- ThRuH6 (R-3m, #166): r2SCAN effective hole mass parallel to the ab plane 2.8 m_0, hole effective mass along [001] 5.2 m_0
- Eu3BeO5 (Pnma, #62): r2SCAN mean atoms-in-molecules (AIM) basin volume for Eu 14.9 Å³, mean atoms-in-molecules (AIM) basin volume for Be 1.3 Å³, mean atoms-in-molecules (AIM) basin volume for O 12.7 Å³
- CaMgAl (C2/m, #12), neutral Al vacancy, 36-atom host supercell, chemical potentials taken from the elemental phases: PET-OMAD-S (machine-learned potential) energy of formation 1.05 eV
- Rb2TlTeS (P2_1/m, #11): r²SCAN+rVV10 imaginary part of the interband dielectric function at 0.5 eV 0.80, imaginary part of the interband dielectric function at 0.75 eV 0.69, imaginary part of the interband dielectric function at 1 eV 0.00, imaginary part of the interband dielectric function at 1.25 eV 0.06, imaginary part of the interband dielectric function at 1.5 eV 0.60, imaginary part of the interband dielectric function at 2 eV 1.1
- Ba3AgSb2O9 (P-3m1, #164): r2SCAN electronic density of states N(E_F) with SO coupling 0.08 per eV per atom
- Ta2Cr3Fe (R-3m, #166): r2SCAN G 88.8 GPa, elastic modulus (E) 236 GPa, ν 0.33, crystallographic density D_x 11.7 g/cm3, modulus of hydrostatic compression 232 GPa, universal anisotropic index 0.16
- Ca4P6O19 (P-1, #2), O vacancy, 2i site at (0.18, 0.97, 0.44): r²SCAN with HSE06 band edges (remark: further charges may be stable) zero-phonon line for electron capture in charge state +1 4.77 eV, reorganisation energy λ for electron capture by a centre of charge +1 1.94 eV, avg. phonon energy (e⁻ capture at q = +1) 78 meV, lower bound on the HR factor for electron capture at charge +1 24.9, classical ΔE_b for nonradiative electron capture at charge +1 1.03 eV, PL peak position for radiative electron capture by the +1 charge state 2.83 eV
- aluminium monotelluride (AlTe) (R-3m, #166): LDA lowest zone-center optical phonon frequency (negative if imaginary) 49.06 cm^-1